Q: What does HSE06 give for C22H20CoN6O10 (space group P-1, no. 2)?
A: The calculated minimum direct energy gap is 3.12 eV.

Task: estimate the r2SCAN result for K2LaSb3O10 (space group I41/amd, no. 141).
Answer: formation energy per atom -2.05 eV per atom

Q: What does r2SCAN give for RePO5 (space group C2/c, no. 15)?
A: The atomic volume is 14.6 Å3/atom.

Task: estimate the HSE06+D3 result for C8H20Cu2I2N4S4 (space group P-1, no. 2) ((010) biaxial strain, ε_∥ = +1.5%, ε_⊥ = 0).
Answer: average nearest-neighbour interatomic distance 1.287 Å, shortest N–neighbor distance in the first coordination shell 1.008 Å and longest N–neighbour distance in the first coordination sphere 1.017 Å

Q: What does r2SCAN give for La3Ag2In7 (space group R-3m, no. 166)?
A: The La 5d contribution to N(E_F) in states per eV per La atom is 0.89, the La 4f contribution to N(E_F) in states per eV per La atom is 0.071, the Ag 4d contribution to N(E_F) in states per eV per Ag atom is 0.032, the In 5s contribution to N(E_F) in states per eV per In atom is 0.029 and the In 5p contribution to N(E_F) in states per eV per In atom is 0.21.

Task: estimate the r2SCAN+U result for LiMnV(PO4)3 (space group P-1, no. 2).
Answer: total magnetic moment per atom 0.00 μB per atom

Task: estimate the r2SCAN result for a Rh2S3(0 0 1) slab (space group Pbcn, no. 60) (half a plane of S termination above S and Rh, from the bulk band edges).
Answer: CBM depth below vacuum 5.42 eV

Task: estimate the r2SCAN result for Sr2ScRuO6 (space group C2/m, no. 12).
Answer: m_h* (2° from a*) 1.9 m_e, hole eff. mass (2° from c) 3.8 m_e and b-axis hole effective mass 3.9 m_e

Task: estimate the PET-OMat-S+D3(BJ) (machine-learned potential) result for Sb2Se2Te (space group R-3m, no. 166) (uniaxial strain ∥ [11-20]: -2%).
Answer: lowest optical phonon frequency at Γ (imaginary shown as negative) 58.93 cm⁻¹

Q: What does r2SCAN give for La3Au2Al7 (space group R-3m, no. 166)?
A: The N(E_F) with SOC is 0.44 per eV per atom.

Q: What does HSE06 give for TiSn2O6 (space group P42/mnm)?
A: The calculated minimum direct energy gap is 3.58 eV, the calculated E_g (with SOC) is 3.58 eV, the mass density is 6.15 g/cc and the signed distance to the hull of all other phases (positive above) is 39 meV/atom.

Task: estimate the r2SCAN result for TaFeRhZn (space group F-43m, no. 216).
Answer: elastic stiffness C11 172 GPa, elastic stiffness C12 96.7 GPa and elastic stiffness C44 114 GPa